{"formula": "Al2Ti5Si2N10", "sg": "P-3m1, No. 164", "xc": "r2SCAN meta-GGA", "ΔH_f [eV per atom]": -1.6}
{"formula": "Ni5Fe4S4", "sg": "I4/m", "xc": "r2SCAN meta-GGA", "ΔH_f [eV per atom]": -0.3}
{"formula": "Fe3Ni", "sg": "R-3m, No. 166", "xc": "GGA-PBEsol", "ΔH_f [eV per atom]": 0.0}
{"formula": "Li2SnSe3", "sg": "Imm2, No. 44", "xc": "LAK", "ΔH_f [eV per atom]": -0.9}